DFT results

Q: What does r²SCAN give for orthorhombic Rh2Pt3Sn in Fddd, No. 70?
A: The field gradient's asymmetry (Rh) is 0.98, the field gradient Vzz (Sn) is 5.00 ×10²¹ V/m² and the field gradient's asymmetry (Sn) is 0.02.

Task: estimate the r²SCAN result for trigonal In2Ga2PSb3 in P3m1, No. 156.
Answer: shear modulus (Hill average) 25.30 GPa, Young's modulus (Hill average) 64.97 GPa, elastic constant C11 82.09 GPa, elastic constant C12 36.52 GPa, elastic constant C13 25.77 GPa and elastic constant C33 112.8 GPa

Task: estimate the r²SCAN result for a neutral scandium vacancy (site 4 of 4) in orthorhombic Sc6CoAg2 in Amm2, No. 38 (27-atom simulation cell).
Answer: largest shift of a host atom 0.553 Å

Q: What does r²SCAN+rVV10 with HSE06 band edges give for a CdI2/GeSe heterobilayer (remark: this method failed a lab check: barrier for holes)?
A: The hole barrier from the lower sheet into the upper is 1.69 eV.

Q: What does r²SCAN+U shifted to the HSE06 gap give for triclinic Na2LiMnCl6 in P1, No. 1?
A: The refractive index at long wavelengths is 1.83, the electronic permittivity is 3.36, the refractive index at 589 nm is 1.84, the birefringence at long wavelengths is 0.244, the birefringence at 589 nm is 0.564 and the onset of direct absorption at 1 per μm is 1.95 eV.

Q: What does HSE06 + SOC give for holes in CuSnSeF in P4/nmm?
A: The Seebeck coefficient at 900 K (doping 1e+18 per cm³) is 704 μV/K, the Seebeck coefficient at 900 K (doping 1e+19 per cm³) is 537 μV/K, the Seebeck coefficient at 900 K (doping 1e+20 per cm³) is 340 μV/K and the Seebeck coefficient at 900 K (doping 1e+21 per cm³) is 147 μV/K.

Task: estimate the PBEsol result for orthorhombic NbRuIrCu in Pmmm, No. 47.
Answer: lowest optical phonon at the zone centre (negative if imaginary) 130.8 cm⁻¹, electron-phonon coupling constant λ 0.391 and electrons' mean free path at 300 K 5.042 nm

Task: estimate the r²SCAN+U result for monoclinic K2Cu3As4O12 in C2/m, No. 12.
Answer: energy above hull 0.0 meV/atom and density 4.29 g/cm³

Task: estimate the r²SCAN result for hexagonal Y8ZnIn3 in P6_3mc, No. 186.
Answer: shear modulus 26.7 GPa, Young's modulus 69.1 GPa, Poisson ratio 0.29, density 5.55 g/cm³, hydrostatic bulk modulus 55.4 GPa and universal anisotropy index 0.32

Task: estimate the r²SCAN result for MgCo3Ga2 in P4/mmm.
Answer: volume 12.5 Å³/atom

Task: estimate the r²SCAN result for tetragonal CuGaAlO4 in P4_122, No. 91.
Answer: energy above hull 30 meV/atom, cohesive energy 5.22 eV/atom and density 5.45 g/cm³

Q: What does r²SCAN give for hexagonal TmNiIn in P-62m, No. 189?
A: The shear modulus is 34.3 GPa, the Young's modulus is 92.3 GPa, the Poisson ratio is 0.34, the density is 9.86 g/cm³, the hydrostatic bulk modulus is 98.5 GPa and the universal anisotropy index is 1.3.

Task: estimate the phonons at Γ and the response to a field (r²SCAN+rVV10) result for rhombohedral CdGe7Te8 in R3m, No. 160 (temperature: 600, bands: hse06, carriers: holes, doping: 19).
Answer: static permittivity, as AMSET was given it 89.0 and polar phonon's effective energy 17 meV

Q: What does r²SCAN give for orthorhombic VAs in Cmcm, No. 63?
A: The shear modulus is 79 GPa and the Young's modulus is 191 GPa.

Q: What does G0W0@r²SCAN give for TaMo in Pm-3m?
A: The lifetime of electrons at 2 eV by G0W0 is 17.5 fs, the inelastic mean free path of electrons at 2 eV by G0W0 is 10.8 nm, the inelastic mean free path of electrons at 5 eV by G0W0 is 1.5 nm, the lifetime of holes at 2 eV by G0W0 is 4.4 fs and the inelastic mean free path of holes at 2 eV by G0W0 is 1.5 nm.

Q: What does PET-MAD-S 1.6 (machine-learned potential) give for monoclinic Fr2Au6Se3S in Cm, No. 8?
A: The volume is 31.7 Å³/atom.

Task: estimate the r²SCAN+rVV10 result for Rb3AmP2S8 in P21.
Answer: electrons per atom (filled shells, S 3p) 4.7 and band centre from the valence band top (filled shells, S 3p) -2.35 eV

Task: estimate the r²SCAN+rVV10 result for rhombohedral CsK2Au3Bi2 in R-3m, No. 166.
Answer: elastic constant (C11) 33.9 GPa, elastic constant (C12) 15.5 GPa, elastic constant (C13) 16.4 GPa, elastic constant (C33) 40.2 GPa, elastic constant (C44) 16.2 GPa and elastic constant (C14) -2.4 GPa

Task: estimate the r²SCAN result for tetragonal La3Pd7Ga2 in I4/mmm, No. 139.
Answer: electrons per atom (filled shells, Ga 4s) 1.2, band centre from the Fermi level (filled shells, Ga 4s) -6.95 eV, electrons per atom (filled shells, Ga 4p) 2.1 and band centre from the Fermi level (filled shells, Ga 4p) -2.87 eV

Q: What does r²SCAN+rVV10 and r²SCAN give for stannite Ag2CdSnS4?
A: The electron Frohlich coupling is 0.313, the electron polaron binding is 10 meV, the electron polaron mass is 0.13 m_e, the hole Frohlich coupling is 0.727, the hole polaron binding is 23 meV and the hole polaron mass is 0.88 m_e.

Task: estimate the r²SCAN result for YCoNiGa2 in I-4m2.
Answer: bulk modulus 110 GPa

Q: What does a learned potential give for amorphous silicon tantalum yttrium oxynitride (Si0.52Ta0.27Y0.21O1.236N0.53)?
A: The density is 4.829 g/cm³, the number density is 73.566 atoms/nm³ and the mean coordination of the cations is 4.910.

Q: What does r²SCAN give for cubic Fe4Ni6Pt3 in I-43m, No. 217?
A: The shear modulus is 63 GPa and the Young's modulus is 173 GPa.

Task: estimate the r²SCAN with HSE06 band edges result for gallium-site magnesium in orthorhombic LaGaOS2 in Pbcm, No. 57 (remark: further charges may be stable).
Answer: unpaired electrons (charge 0) 1 and unpaired electrons (charge -1) 0.00